Q: What does r2SCAN+U give for Gd2Mo2O7 (space group I41/a)?
A: The hole mass (in the ab plane) is 1.4 m_e and the hole mass (along c) is 4.5 m_e.

Q: What does r2SCAN give for MgAg2Zn6 (space group Immm)?
A: The unscreened plasma energy of free electrons is 7.66 eV, the least unscreened plasma energy over polarisations is 7.51 eV, the lowest plasmon is 11.36 eV, the plasmonic quality −ε1/ε2 at 633 nm is 0.77, the sunlight absorbed by an opaque piece is 21 % and the daylight through a 10 nm film is 17 %.

Q: What does r2SCAN give for ordered Sc7Hf0.5Ti0.5 (space group Amm2)?
A: The states at the Fermi level per eV per atom of its element (Sc 3d) is 0.73, the states at the Fermi level per eV per atom of its element (Hf 5d) is 0.85 and the states at the Fermi level per eV per atom of its element (Ti 3d) is 1.07.

Q: What does r2SCAN give for La3AlVS7 (space group P63)?
A: The mean Bader basin volume (La) is 20.8 Å³, the mean Bader basin volume (Al) is 5.0 Å³, the mean Bader basin volume (V) is 10.8 Å³ and the mean Bader basin volume (S) is 28.2 Å³.

Task: estimate the r2SCAN+U result for NiV(BO3)2 (space group P-1).
Answer: electron mass (at 11° from the normal to the ac plane) 11 m_e, electron mass (at 10° from c) 16 m_e and electron mass (at 21° from a) 26 m_e

Q: What does r2SCAN give for Sr4Pt3Ag (space group Pmm2)?
A: The nearest neighbours (Pt–Ag) is 2.78 Å, the nearest neighbours (Pt–Pt) is 2.84 Å and the nearest neighbours (Sr–Pt) is 3.10 Å.

Q: What does r2SCAN+rVV10 give for K2U2PuS6 (space group C2/m)?
A: The nearest neighbours (U–S) is 2.76 Å, the nearest neighbours (Pu–S) is 2.78 Å and the nearest neighbours (K–S) is 3.22 Å.

Task: estimate the r2SCAN result for PdPtZn (space group Cmmm).
Answer: volume 14 Å³/atom

Task: estimate the PBEsol result for a neutral native Pt interstitial in ScPt2Sn (space group P6_3/mmc) (32-atom cell).
Answer: density of states within about 0.4 eV of the Fermi level 0.418 states/eV per atom

Q: What does r2SCAN+rVV10 give for As-Se-Ge glass (40 at.% Se and 13 at.% Ge, balance As) (remark: a learned potential made the glass)?
A: The density is 4.481 g/cm³, the Young's modulus is 19.914 GPa, the mean coordination is 2.727, the mean bond length is 2.442 Å and the formation energy is -0.026 eV/atom.

Q: What does HSE06 give for a random substitutional alloy of Ba5V1.25Co3.75O14 (space group C2/m) (remark: The cell didn't keep the structure that is given, since the atoms of one kind of site moved 0.35 Å together, so its values are those of a distorted form)?
A: The computed band gap is 2.1 eV.

Task: estimate the r2SCAN result for SrZnOTe (space group P212121).
Answer: electrons per atom (filled shells, Te 5p) 5.2 and band centre from the valence band top (filled shells, Te 5p) -1.43 eV

Task: estimate the r2SCAN result for BaScS2F (space group P4/mmm) (at 300 K).
Answer: lattice thermal conductivity within one 100 nm grain (a) 3.2 W/(m K), lattice thermal conductivity within one 100 nm grain (b) 3.2 W/(m K) and lattice thermal conductivity within one 100 nm grain (c) 4.7 W/(m K)

Q: What does HSE06 give for Heusler Cu2MnSn (spins tetrahedral)?
A: The magnetic moment is 0.0 μB/atom.
In experiments on Cu2MnSn (Fm-3m), the saturation moment per atom is 1.02 μB (printed as average moment per Mn atom).

Q: What does r2SCAN give for Zr5CrSb2 (space group I4/mcm)?
A: The field gradient Vzz (Cr) is -0.62 ×10²¹ V/m², the field gradient's asymmetry (Cr) is 0.00, the quadrupole coupling size (Cr) is 2.24 MHz, the highest NQR line (Cr) is 1.12 MHz, the field gradient Vzz (Sb) is -12.7 ×10²¹ V/m² and the field gradient's asymmetry (Sb) is 0.97.

Q: What does r2SCAN give for PtSeO4 (space group Cmcm) (at 5 GPa)?
A: The electron effective mass is 0.52 m_e.

Task: estimate the r2SCAN result for Cu2F3 (space group Imm2).
Answer: elastic constant (C44) 5.2 GPa, elastic constant (C55) 15.6 GPa and elastic constant (C66) 14.3 GPa

Task: estimate the r2SCAN result for LaSnF7 (space group P2_1).
Answer: distance to the next valence band 0.00 eV

Task: estimate the HSE06 result for BaCoO3 (barium cobaltate) (space group C2).
Answer: computed band gap 2.0 eV

Task: estimate the r2SCAN+rVV10 result for a film of orthorhombic CrB(010) on monoclinic As2Se3(010).
Answer: shortest distance across 2.18 Å and interface dipole -0.61 eV

Task: estimate the r2SCAN result for Cm4SiS3 (space group I4/mmm).
Answer: nearest neighbours (Cm–Si) 2.85 Å and nearest neighbours (Cm–S) 2.86 Å

Task: estimate the HSE06 with spin–orbit coupling result for holes in BiInTe (space group Pnma).
Answer: highest power factor over relaxation time (300 K) 6.3 ×10¹⁰ W/(m K² s), highest power factor over relaxation time (600 K) 16 ×10¹⁰ W/(m K² s) and highest power factor over relaxation time (900 K) 24 ×10¹⁰ W/(m K² s)

Task: estimate the HSE06 with spin–orbit coupling result for hole-type charge carriers in Mg2Al2Te2Se3 (space group P-3m1).
Answer: highest power factor over relaxation time (300 K) 6.4 ×10¹⁰ W/(m K² s) and highest power factor over relaxation time (900 K) 26 ×10¹⁰ W/(m K² s)

Task: estimate the HSE06 result for the (010) face of Cd3Se2S (space group Cc) (Cd2SeS-terminated, with Cd2Se2 beneath, from the bulk band edges).
Answer: surface ionization energy 6.3 eV